formula	symmetry	functional	result
orthorhombic silicon diselenide	-	r²SCAN+rVV10	rms displacement at 298 K (Si, a) 0.155 Å; rms displacement at 298 K (Si, b) 0.158 Å; rms displacement at 298 K (Si, c) 0.120 Å; rms displacement at 298 K (Se, a) 0.170 Å; rms displacement at 298 K (Se, b) 0.177 Å; rms displacement at 298 K (Se, c) 0.141 Å
Mg<sub>2</sub>OSe	#59	r2SCAN meta-GGA	rms displacement at 298 K (Se, a) 0.078 Å; rms displacement at 298 K (Se, b) 0.080 Å; rms displacement at 298 K (Se, c) 0.083 Å
Ca<sub>6</sub>SeS<sub>5</sub>	#12	r2SCAN meta-GGA	rms displacement at 298 K (S, a) 0.087 Å; rms displacement at 298 K (S, b) 0.087 Å; rms displacement at 298 K (S, c) 0.088 Å
CaLiSb	#62	r2SCAN meta-GGA	rms displacement at 298 K (Li, a) 0.150 Å; rms displacement at 298 K (Li, b) 0.122 Å; rms displacement at 298 K (Li, c) 0.123 Å; rms displacement at 298 K (Ca, a) 0.102 Å; rms displacement at 298 K (Ca, b) 0.106 Å; rms displacement at 298 K (Ca, c) 0.116 Å
MnCrVSe4	Cm	r2SCAN meta-GGA	rms displacement at 298 K (V, a) 0.093 Å; rms displacement at 298 K (V, b) 0.099 Å; rms displacement at 298 K (V, c) 0.086 Å; rms displacement at 298 K (Se, a) 0.091 Å; rms displacement at 298 K (Se, b) 0.090 Å; rms displacement at 298 K (Se, c) 0.087 Å
PtYGe	#62	r2SCAN meta-GGA	rms displacement at 298 K (Ge, a) 0.093 Å; rms displacement at 298 K (Ge, b) 0.069 Å; rms displacement at 298 K (Ge, c) 0.073 Å
kesterite-type CZGS	-	r2SCAN meta-GGA	rms displacement at 298 K (Cu, c) 0.117 Å; rms displacement at 298 K (Cu, perpendicular to c) 0.117 Å; rms displacement at 298 K (Zn, c) 0.102 Å; rms displacement at 298 K (Zn, perpendicular to c) 0.104 Å; rms displacement at 298 K (Ge, c) 0.082 Å; rms displacement at 298 K (Ge, perpendicular to c) 0.083 Å
ZnBeSi2N4	I-4	r2SCAN meta-GGA	rms displacement at 298 K (N, c) 0.057 Å; rms displacement at 298 K (N, perpendicular to c) 0.056 Å
Rh<sub>2</sub>SrB<sub>2</sub>	#70	r2SCAN meta-GGA	rms displacement at 298 K (B, a) 0.090 Å; rms displacement at 298 K (B, b) 0.077 Å; rms displacement at 298 K (B, c) 0.077 Å
Mg<sub>6</sub>SeS<sub>5</sub>	#12	r2SCAN meta-GGA	rms displacement at 298 K (S, a) 0.082 Å; rms displacement at 298 K (S, b) 0.082 Å; rms displacement at 298 K (S, c) 0.082 Å
AlGaInSb<sub>3</sub>	#44	r²SCAN+rVV10	rms displacement at 298 K (Al, a) 0.108 Å; rms displacement at 298 K (Al, b) 0.111 Å; rms displacement at 298 K (Al, c) 0.111 Å; rms displacement at 298 K (Sb, a) 0.105 Å; rms displacement at 298 K (Sb, b) 0.104 Å; rms displacement at 298 K (Sb, c) 0.106 Å
Ru<sub>2</sub>Sb<sub>3</sub>P	#6	r2SCAN meta-GGA	rms displacement at 298 K (P, a) 0.066 Å; rms displacement at 298 K (P, b) 0.069 Å; rms displacement at 298 K (P, c) 0.068 Å
Nd<sub>4</sub>N<sub>2</sub>Te<sub>3</sub>	#62	r²SCAN+rVV10	rms displacement at 298 K (Nd, a) 0.091 Å; rms displacement at 298 K (Nd, b) 0.092 Å; rms displacement at 298 K (Nd, c) 0.091 Å; rms displacement at 298 K (N, a) 0.097 Å; rms displacement at 298 K (N, b) 0.085 Å; rms displacement at 298 K (N, c) 0.096 Å
BaNH<sub>11</sub>B<sub>2</sub>	#62	r2SCAN meta-GGA	rms displacement at 298 K (Ba, a) 0.142 Å; rms displacement at 298 K (Ba, b) 0.128 Å; rms displacement at 298 K (Ba, c) 0.138 Å; rms displacement at 298 K (B, a) 0.163 Å; rms displacement at 298 K (B, b) 0.148 Å; rms displacement at 298 K (B, c) 0.149 Å
MnTe<sub>6</sub>O<sub>13</sub>	#148	r²SCAN+U	rms displacement at 298 K (Mn, c) 0.087 Å; rms displacement at 298 K (Mn, perpendicular to c) 0.090 Å; rms displacement at 298 K (Te, c) 0.085 Å; rms displacement at 298 K (Te, perpendicular to c) 0.095 Å; rms displacement at 298 K (O, c) 0.110 Å; rms displacement at 298 K (O, perpendicular to c) 0.113 Å
MnWO4	P2/c	r²SCAN+U	rms displacement at 298 K (O, a) 0.082 Å; rms displacement at 298 K (O, b) 0.086 Å; rms displacement at 298 K (O, c) 0.084 Å
GaSrLiN<sub>2</sub>	#12	r2SCAN meta-GGA	rms displacement at 298 K (Ga, a) 0.068 Å; rms displacement at 298 K (Ga, b) 0.067 Å; rms displacement at 298 K (Ga, c) 0.068 Å; rms displacement at 298 K (N, a) 0.077 Å; rms displacement at 298 K (N, b) 0.083 Å; rms displacement at 298 K (N, c) 0.079 Å
Ga<sub>2</sub>MoO<sub>10</sub>Se<sub>2</sub>	#62	r2SCAN meta-GGA	rms displacement at 298 K (Se, a) 0.078 Å; rms displacement at 298 K (Se, b) 0.079 Å; rms displacement at 298 K (Se, c) 0.080 Å; rms displacement at 298 K (O, a) 0.105 Å; rms displacement at 298 K (O, b) 0.093 Å; rms displacement at 298 K (O, c) 0.105 Å
calcium hafnate	#148	r2SCAN meta-GGA	rms displacement at 298 K (Ca, c) 0.078 Å; rms displacement at 298 K (Ca, perpendicular to c) 0.078 Å; rms displacement at 298 K (Hf, c) 0.066 Å; rms displacement at 298 K (Hf, perpendicular to c) 0.059 Å; rms displacement at 298 K (O, c) 0.081 Å; rms displacement at 298 K (O, perpendicular to c) 0.078 Å
monoclinic barium magnesium disilicate	-	r2SCAN meta-GGA	rms displacement at 298 K (Ba, a) 0.088 Å; rms displacement at 298 K (Ba, b) 0.084 Å; rms displacement at 298 K (Ba, c) 0.088 Å; rms displacement at 298 K (Mg, a) 0.081 Å; rms displacement at 298 K (Mg, b) 0.087 Å; rms displacement at 298 K (Mg, c) 0.077 Å
Ho<sub>3</sub>NdS<sub>6</sub>	#11	r2SCAN meta-GGA	rms displacement at 298 K (S, a) 0.086 Å; rms displacement at 298 K (S, b) 0.086 Å; rms displacement at 298 K (S, c) 0.084 Å
SmRbP<sub>4</sub>O<sub>12</sub>	#15	r2SCAN meta-GGA	rms displacement at 298 K (Rb, a) 0.221 Å; rms displacement at 298 K (Rb, b) 0.121 Å; rms displacement at 298 K (Rb, c) 0.128 Å; rms displacement at 298 K (Sm, a) 0.074 Å; rms displacement at 298 K (Sm, b) 0.080 Å; rms displacement at 298 K (Sm, c) 0.074 Å
Bi<sub>3</sub>Ba<sub>5</sub>	#193	r²SCAN+rVV10	rms displacement at 298 K (Ba, c) 0.179 Å; rms displacement at 298 K (Ba, perpendicular to c) 0.130 Å; rms displacement at 298 K (Bi, c) 0.148 Å; rms displacement at 298 K (Bi, perpendicular to c) 0.107 Å
NaCl·2H2O	P21/c	r²SCAN+rVV10	rms displacement at 298 K (Na, a) 0.167 Å; rms displacement at 298 K (Na, b) 0.154 Å; rms displacement at 298 K (Na, c) 0.155 Å; rms displacement at 298 K (O, a) 0.172 Å; rms displacement at 298 K (O, b) 0.171 Å; rms displacement at 298 K (O, c) 0.174 Å
InMnCu<sub>2</sub>S<sub>4</sub>	#121	r2SCAN meta-GGA	rms displacement at 298 K (S, c) 0.102 Å; rms displacement at 298 K (S, perpendicular to c) 0.104 Å
Lu<sub>2</sub>GeO<sub>5</sub>	#62	r2SCAN meta-GGA	rms displacement at 298 K (Lu, a) 0.064 Å; rms displacement at 298 K (Lu, b) 0.058 Å; rms displacement at 298 K (Lu, c) 0.062 Å; rms displacement at 298 K (Ge, a) 0.056 Å; rms displacement at 298 K (Ge, b) 0.058 Å; rms displacement at 298 K (Ge, c) 0.054 Å
YBr3	R-3	r²SCAN+rVV10	rms displacement at 298 K (Y, c) 0.166 Å; rms displacement at 298 K (Y, perpendicular to c) 0.157 Å; rms displacement at 298 K (Br, c) 0.170 Å; rms displacement at 298 K (Br, perpendicular to c) 0.187 Å
Pd<sub>3</sub>K<sub>2</sub>S<sub>4</sub>	#70	r2SCAN meta-GGA	rms displacement at 298 K (K, a) 0.210 Å; rms displacement at 298 K (K, b) 0.208 Å; rms displacement at 298 K (K, c) 0.167 Å; rms displacement at 298 K (Pd, a) 0.122 Å; rms displacement at 298 K (Pd, b) 0.131 Å; rms displacement at 298 K (Pd, c) 0.141 Å
Ir<sub>5</sub>CoMg<sub>2</sub>B<sub>2</sub>	#127	r2SCAN meta-GGA	rms displacement at 298 K (B, c) 0.063 Å; rms displacement at 298 K (B, perpendicular to c) 0.077 Å
BaSnF4	P4/nmm	r²SCAN+rVV10	rms displacement at 298 K (Ba, c) 0.116 Å; rms displacement at 298 K (Ba, perpendicular to c) 0.107 Å; rms displacement at 298 K (Sn, c) 0.110 Å; rms displacement at 298 K (Sn, perpendicular to c) 0.098 Å; rms displacement at 298 K (F, c) 0.155 Å; rms displacement at 298 K (F, perpendicular to c) 0.145 Å
rhombohedral Ni2ScTaO6	#146	r²SCAN+U	rms displacement at 298 K (O, c) 0.075 Å; rms displacement at 298 K (O, perpendicular to c) 0.071 Å
NbMgLa<sub>2</sub>O<sub>6</sub>	#14	r2SCAN meta-GGA	rms displacement at 298 K (La, a) 0.075 Å; rms displacement at 298 K (La, b) 0.077 Å; rms displacement at 298 K (La, c) 0.074 Å; rms displacement at 298 K (Mg, a) 0.070 Å; rms displacement at 298 K (Mg, b) 0.072 Å; rms displacement at 298 K (Mg, c) 0.068 Å